Simulation summary

DFT-r2SCAN predicts that SnZn2Au4Cu in #166 has a unit cell volume (hexagonal axes) of 414.7 Å³ and a number of atoms in the cell of 24.